According to r2SCAN+rVV10, Ca2SnI6 in P-31m has a Ca c-axis RMS displacement at 298 K of 0.184 Å, an rms displacement of Ca perpendicular to c at 298 K of 0.140 Å, a Sn c-axis RMS displacement at 298 K of 0.188 Å, an rms displacement of Sn perpendicular to c at 298 K of 0.141 Å, an I c-axis RMS displacement at 298 K of 0.159 Å and an rms displacement of I perpendicular to c at 298 K of 0.159 Å.
According to r2SCAN, half-Heusler VFeSb (remark: the crystal is unstable) has a decomposition energy for release of solid Sb of -1.24 eV per Sb atom.
According to r2SCAN, SrYRh4 in F-43m has a r.m.s. band velocity at the Fermi level of 0.47 ×10⁶ m/s, an ω_log of 14 meV, a λ-weighted rms phonon frequency √⟨ω²⟩ of 16 meV, a λ⟨(ħω)²⟩ of 100 meV², an energy below which phonons contribute 50% of the EPC constant λ of 14 meV and a maximum phonon energy of 30 meV.
According to r2SCAN+U, CuMn2O6 in P-31m has a spontaneous magnetization of 0.41 T and a spin polarization ratio at the Fermi level of 100 %.
At the r2SCAN level, Ho2O2Se in P-3m1 shows a main component Vzz of the EFG tensor at O of -1.92 ×10²¹ V/m², an EFG asymmetry (O) of 0.00, an absolute value of eQV_zz/h at the oxygen nucleus of 1.19 MHz, a highest O NQR frequency of 0.357 MHz, a main component Vzz of the EFG tensor at Se of 6.57 ×10²¹ V/m² and an EFG asymmetry (Se) of 0.00.
At the r2SCAN+rVV10 level, SrHfBr6 in C2/m shows a closest Hf–Br contact distance of 2.59 Å and a closest Sr–Br contact distance of 3.02 Å.
At the r2SCAN level, Ba2AlTe3O12 in R-3m shows a barium 5d density of states at the Fermi energy per eV per barium atom of 0.015, an aluminum 3p density of states at the Fermi energy per eV per aluminum atom of 0.018, a tellurium 5s density of states at the Fermi energy per eV per tellurium atom of 0.24, a tellurium 5p density of states at the Fermi energy per eV per tellurium atom of 0.013 and an oxygen 2p density of states at the Fermi energy per eV per oxygen atom of 0.093.
At the r2SCAN level, Ba2PdPt3Sb4 in P-4m2 shows a ρ × λ (worst axis) of 51.2 ×10⁻¹⁶ Ω m².
According to r2SCAN+U, Fe2O2(TeO3) in P2_1/c (T/K = 600) has a phonon thermal conductivity (κph) of 2.5 W/m·K, a phonon thermal conductivity of the isotopically pure crystal of 2.5 W/m·K, a κ_lat (grain size 100 nm) of 2.0 W/m·K, a lattice thermal diffusivity αL of 0.80 mm²/s, a volumetric heat capacity at constant volume of 3.05 MJ/(m³ K) and a mode-heat-capacity-weighted average anharmonic linewidth as a percentage of frequency of 5.0.
According to r2SCAN, Nb3Ga2/InAlP2(001) has an interface energy of 0.83 J m⁻².
At the r2SCAN level, Li3PdF6 in R-3 shows a CBM effective mass of 11.00 m_0.
According to r2SCAN, a neutral vacancy on the B sublattice in CaPt2B2C in I4/mmm (30-atom host supercell) has a mean outward NN displacement Δr around the defect of 0.052 Å and a largest displacement magnitude among host-lattice atoms of 0.069 Å.
At the HSE12 level, Na2PbCdCl6 in R3 (+0.5% strain applied along the [1-100] axis) shows a theoretical band gap of 4.91 eV.
At the r2SCAN level, Rb2KThF8 in I-4m2 shows a F magnetic moment of 0.13 μB.
According to r2SCAN+rVV10, C6H18N4O6 in P21/c has an electron DOS effective mass of 7.6 m_0, a NC (300 K) of 5.3e+20 per cm³, a gap to the next-higher conduction band of 0.00 eV, an effective mass (holes) of 40 m_0, a density of states effective mass of holes of 23 m_0 and a 300 K effective density of valence-band states NV of 2.8e+21 per cm³.
According to r2SCAN+U, Al2VO(BO3)2 in R32 has an occupation n_3p per Al atom of 0.7, a band center ε_3p − E_VBM of occupied Al states of -6.12 eV, an occupation n_3d per V atom of 3.4, a band center ε_3d − E_VBM of occupied V states of -0.89 eV, an occupation n_2p per B atom of 1.0 and a band center ε_2p − E_VBM of occupied B states of -7.51 eV.
At the r2SCAN level, Pa3Ru2RhGa3 in P-62m shows an average atomic basin volume of protactinium from Bader analysis of 20.5 Å3, an average atomic basin volume of ruthenium from Bader analysis of 20.3 Å3, an average atomic basin volume of rhodium from Bader analysis of 19.5 Å3 and an average atomic basin volume of gallium from Bader analysis of 15.5 Å3.
According to r2SCAN+U shifted to the HSE06 gap, Ni4O(PO4)2 in P2_1/c has a n (E ∥ b, λ = 589 nm) of 1.83, an index of refraction at 589 nm approximately perpendicular to the bc-plane of 1.84 and a refractive index at 589 nm at 4° to the c axis of 1.85.
According to r2SCAN+SOC, FeRhIrGa in F-43m has a m_orb(Fe) for M ∥ a of 0.063 μB, a m_orb(Rh) for M ∥ a of 0.012 μB and a m_orb(Ir) for M ∥ a of 0.062 μB.
According to r2SCAN, PdCu2Zn2 in Immm has a formation energy from the elements of -0.20 eV per atom.
According to r2SCAN, AlB2-type HfB2 in P6/mmm (+3% uniaxial strain along [11-20]) has a mean transverse normal strain of -0.436 %.
According to r2SCAN+SOC, Cu2InAlSeS3 in P1 (remark: The undoped crystal's own electrons and holes change the coefficient by 10 μV/K or more up to 10¹⁸ per cm³ at 900 K, and the second set's often at heavier doping and lower temperature too. Those values hang on the gap, and on giving electrons and holes the same relaxation time. r2SCAN usually makes a gap too narrow. HSE06 gives these bands a gap of 1.87 eV) has an intrinsic Seebeck coefficient along the direction of highest electrical conductivity at 600 K of -546 μV K⁻¹, an intrinsic Seebeck coefficient along the direction of highest electrical conductivity at 900 K of -413 μV K⁻¹, an intrinsic Seebeck coefficient along the second most conductive axis at 600 K of -685 μV K⁻¹, an intrinsic Seebeck coefficient along the second most conductive axis at 900 K of -452 μV K⁻¹, a thermoelectric power of the undoped crystal along its least conducting principal axis at 600 K of -703 μV K⁻¹ and a thermoelectric power of the undoped crystal along its least conducting principal axis at 900 K of -443 μV K⁻¹.
According to HSE06, IrP3O9 in P-1 has a high-frequency dielectric constant ε∞ of 2.65, a n of 1.63, an optical birefringence of 0.105, a reflectivity below the band gap of 0.057 and an electronic polarizability of 15.3 Å³ per formula unit.
According to PBEsol, VW2Si6 in Immm (-0.8% uniaxial strain along [100]) has a volume of 13.1 Å3/atom.